DFT results

cubic CaF2, Na_Ca–F_i pair by r2SCAN -> ε(0/+1) − E_v -0.13 eV, ε(−1/0) − E_v 0.63 eV, ε(−2/−1) − E_v 1.61 eV